Computed values

MnCr(PO4)2 (space group P2_1/m)
functional: r2SCAN+U
Pugh's ductility index (B/G): 1.47
longitudinal speed of sound: 6.18 km/s
transverse elastic wave velocity vt: 3.69 km/s
average sound speed v_avg: 4.09 km/s
Debye temperature TD: 547 K
minimum lattice thermal conductivity κ_min: 1.5 W/(m·K)

Mn2P3O10 (space group P-1)
functional: r2SCAN+U shifted to the HSE06 gap
refractive index in the long-wavelength limit: 1.64
high-frequency relative permittivity: 2.68
refractive index at 589 nm: 1.73
birefringence in the long-wavelength limit: 0.198
optical birefringence at 589 nm: 0.339
direct absorption edge (α = 1 μm⁻¹): 2.61 eV

Li2C5O5·2H2O (space group C2/c)
functional: r2SCAN+rVV10
modulus of rigidity (G): 10.4 GPa
modulus of elasticity: 28.2 GPa
Poisson ratio: 0.36
density: 1.83 g/cc
bulk modulus (K): 26.0 GPa
universal elastic anisotropy (AU): 8.6

Y2FeCrO6(001) slab (space group P2_1/c)
functional: r2SCAN+U
specific surface energy: 1.6 J/m²

rock-salt InN
functional: r2SCAN + SOC
remark: The undoped crystal's own electrons and holes change the coefficient by 10 μV/K or more up to 10¹⁹ per cm³ at 600 K and up to 10²⁰ at 900 K, and the second set's often at heavier doping and lower temperature too. Those values, of which some even have their sign reversed, hang on the gap, and on giving electrons and holes the same relaxation time. r2SCAN usually makes a gap too narrow. HSE06 gives these bands a gap of 0.96 eV
S (undoped, τ ∝ 1/DOS, 300 K): -556 μV/K
S (undoped, τ ∝ 1/DOS, 600 K): -226 μV/K
S (undoped, τ ∝ 1/DOS, 900 K): -137 μV/K

amorphous O-Ga (40 at.% Ga, balance O), interstitial Mg atom (Mg_{i}), ⟨…⟩ over sites
functional: r2SCAN
remark: the same calculation in HSE06 failed its lab check; a learned potential made the glass
transition level ε(2+/0) measured from the VBM: 2.80 eV

Pt2Si (100) grown on ZnSnAs2 (100)
functional: r2SCAN+rVV10
minimum interfacial distance: 2.39 angstrom
interface dipole: 0.88 eV

LaNiSi2 (space group Cmcm)
functional: r2SCAN
average imaginary part of the interband relative permittivity (800–2500 nm): 22

Sr6Al7O16F (space group I-42d), Li substitutional on Sr (Li_{Sr}), Wyckoff position 8d at (0.64, 0.25, 0.12)
functional: HSE06
remark: further charges may be stable
transition level ε(+/0) measured from the VBM: 0.83 eV
transition level ε(+/0) measured down from the CBM: 4.43 eV
transition level ε(0/−) measured from the VBM: 1.30 eV
transition level ε(0/−) measured down from the CBM: 3.97 eV

Sc5TiRu6 (space group Cmmm)
functional: r2SCAN
real part ε1 of the complex permittivity for 633 nm light: 8.8
ε2 at 633 nm: 13

Mg2Cu3In (space group P6_3/mmc)
functional: r2SCAN
density of states at the Fermi level: 0.26 per eV per atom

SrOBr (space group C2/m), 3 GPa
functional: HSE06+D3
lowest zone-centre optic mode frequency (negative when imaginary): 72.09 1/cm